First-principles data

| crystal | symmetry | theory | result |
|---|---|---|---|
| As6CuNaSi6 | No. 10 | DFT (r2SCAN) | volume of the unit cell 343.6 Å³; number of formula units Z 1; volume per atom 24.54 Å³ |
| NiRb2Se4Ta | No. 70 | r²SCANh | unit-cell volume 2011 Å³; number of formula units Z 8 |
| PaSb | No. 225 | DFT-PBEsol | cell volume (Z = 4) 225.8 Å³ |
| GaN5O14 | No. 82 | HSE06+D3 | cell volume V (40 atoms) 524.4 Å³ |
| RhPtZnIn | Pmmm | hybrid DFT (HSE06) | unit cell volume (4 atoms) 61.73 Å³ |
| ZrGeO4 | Cmmm | DFT (r2SCAN) | unit cell volume (12 atoms) 133.8 Å³ |
| Ba2F2Fe2OS2 | No. 139 | DFT-PBEsol | volume of the unit cell 311.7 Å³; number of atoms in the cell 18 |
| Cs2Ge3Te8Zn | No. 19 | HSE06+D3 | volume of the unit cell (Z = 4) 1900 Å³ |
| Bi2OTi6 | No. 12 | DFT-PBEsol | unit cell volume 304.0 Å³; number of formula units Z 2; volume per atom 16.89 Å³ |
| FeCoNi2 | Pm | DFT (r2SCAN) | volume of the unit cell (12 atoms) 131.4 Å³ |
| BiKO2 | No. 15 | DFT (r2SCAN) | cell volume 305.8 Å³; number of formula units Z 4 |
| nickel selenide (NiSe) | No. 36 | r²SCAN+rVV10 | volume of the conventional unit cell (Z = 20) 643.6 Å³ |
| α-H2NNa | No. 70 | PET-OMAD-S (machine-learned potential) | conventional cell volume 729.9 Å³; number of formula units Z 16; volume per atom 11.40 Å³ |
| FN3Na2 | No. 15 | DFT (r2SCAN) | volume of the conventional unit cell (Z = 4) 311.5 Å³ |
| In3Ga3Se5Te | Cm | PET-OMAD-S+D3(BJ) (machine-learned potential) | unit cell volume 621.6 Å³; number of atoms in the cell 24 |
| Cd3Sn3S2Se4 | P-3m1 | ωB97X | unit cell volume (12 atoms) 299.8 Å³; volume per atom 24.98 Å³ |